Simulation summary

Formula  Symmetry  Case  Method  Square root of the one-axis MSD of nickel atoms at 298 K calculated with the r²SCAN functional [Å]
Ni₃Hf  Pm3̄m  element: Ni  r2SCAN, harmonic  0.068